| Formula | Symmetry | Method | Remark | Result |
|---|---|---|---|---|
| In4Ag6Ba | P-6 | r²SCAN | - | unit-cell volume (11 atoms) 249.8 Å³ |
| Al2NiRu | Fm-3m | MS1 | - | unit-cell volume 199.8 Å³; number of formula units Z 4 |
| EuGe2-type strontium digermanide | - | revTPSS | - | unit-cell volume (Z = 1) 75.09 Å³; volume per atom 25.03 Å³ |
| Ru2CoNi4 | Imm2 | r²SCAN | doubtful | unit-cell volume 161.1 Å³; number of atoms in the cell 14 |
| c-boron monophosphide | - | r²SCAN+rVV10 | - | unit-cell volume (8 atoms) 93.04 Å³ |
| RuLaGe | P4/nmm | PBEsol | - | unit-cell volume 128.3 Å³; number of formula units Z 2 |
| RbCsBr2Cl4 | R-3m | MS0 | - | unit-cell volume (hexagonal axes) 797.1 Å³; number of atoms in the cell 24 |
| SrSiO3 (strontium metasilicate) | Pm-3m | r²SCAN+rVV10 | - | unit-cell volume 48.60 Å³; number of atoms in the cell 5 |
| Na3Sr3Sb2Bi | P-62m | HSE06 | - | unit-cell volume (9 atoms) 291.8 Å³ |
| tetragonal barium lead oxide | I4/mcm | PBE | - | unit-cell volume 329.4 Å³; number of atoms in the cell 20; volume per atom 16.47 Å³ |
| CuMo5 | C2/m | HSE06 | - | unit-cell volume (Z = 2) 181.0 Å³ |
| AlInZn3O6 | R3m | r²SCAN | - | unit-cell volume (hexagonal axes) 378.9 Å³; number of formula units Z 3 |
| PtSc5 | C2/m | r²SCAN | - | unit-cell volume 269.9 Å³; number of formula units Z 2; volume per atom 22.49 Å³ |
| Ni4Pt2GeSi5 | Pm | PBE | - | unit-cell volume 157.0 Å³; number of formula units Z 1 |
| Sn2CSi5 | Cm | MACE-MPA-0 (machine-learned potential) | - | unit-cell volume 323.5 Å³; number of atoms in the cell 16 |
| HfScLaCaO6 | P21 | r²SCAN | - | unit-cell volume (20 atoms) 261.4 Å³ |